We ran r2SCAN meta-GGA on InCuAu₂ (space group I4̄m2) and found that its interband ε2 averaged over 800–2500 nm is 35.